Calculated properties

When Ca₂MgAgCd₂As₄ (C2/m) is calculated with r²SCAN, the unit-cell volume is 938.4 Å³ and the number of atoms in the cell is 40.
When Sc₃V₇C₈ (I4/m) is calculated with r²SCAN, the unit-cell volume is 1568 Å³ and the number of formula units Z is 8.
When Rb2SeCl6 (Fm-3m) is calculated with PET-MAD-S 1.6 (machine-learned potential), the unit-cell volume is 1024 Å³, the number of atoms in the cell is 36 and the volume per atom is 28.44 Å³.
We ran PET-OMat-S (machine-learned potential) on FeCo3 (P4/mmm) and found that its unit-cell volume is 44.39 Å³, its number of formula units Z is 1 and its volume per atom is 11.10 Å³.
When Ba₄Mn₃NiAs₄N₂ (P1) is calculated with r²SCAN (remark: doubtful), the unit-cell volume is 319.5 Å³ and the number of atoms in the cell is 14.
We ran PBE+D3(BJ) on ordered HfSnSe₁.₅S₂.₅ (Cm) and found that its unit-cell volume (24 atoms) is 562.3 Å³ and its volume per atom is 23.43 Å³.
When rock-salt ZnO is calculated with PBE+D3(BJ), the unit-cell volume (Z = 4) is 79.63 Å³.
We ran r²SCAN on Ba₃Ca₃GaBi₂ (P6̄2m) and found that its unit-cell volume is 341.2 Å³ and its number of formula units Z is 1.
We ran r2SCAN+rVV10 on BiAlSe₃ (Ama2) and found that its unit-cell volume is 583.8 Å³, its number of formula units Z is 4 and its volume per atom is 29.19 Å³.
We ran GGA-PBEsol on YAu5 (P-62m) and found that its unit-cell volume (Z = 1) is 110.6 Å³.
When Bi₄Te₅ (C2/m) is calculated with HSE06+D3, the unit-cell volume (90 atoms) is 2858 Å³.
When PbGeTe₂ (Pm) is calculated with r2SCAN+rVV10, the unit-cell volume is 128.0 Å³ and the number of atoms in the cell is 4.
When TiNb4Se10 (Pm) is calculated with r2SCAN+rVV10, the unit-cell volume is 404.5 Å³ and the number of atoms in the cell is 15.
We ran r2SCAN+U on Fe₂TiO₅ (C2/c) and found that its unit-cell volume is 335.7 Å³, its number of atoms in the cell is 32 and its volume per atom is 10.49 Å³.
We ran PET-OMat-S (machine-learned potential) on Li4AgCl5 (R3m) and found that its unit-cell volume (hexagonal axes, Z = 3) is 665.6 Å³.
When Co2Be (I4/mmm) is calculated with r²SCAN, the unit-cell volume is 56.34 Å³ and the number of atoms in the cell is 6.